We ran DFT (LDA) on C2PdU2 [I4/mmm] and found that its density of states within about 0.2 eV of the Fermi level is 1.981 states/eV per atom, its spin polarisation near the Fermi level is 62.06 % and its largest spin moment on one atom is 0.825 μB.